DFT results

DFT (PBEsol) gives AgGaSn [R3m, #160] a volume of 20.6 Å³ per atom.
r2SCAN meta-GGA predicts that BNbRe2 [Pnma, #62] has a volume of 13.1 Å³ per atom.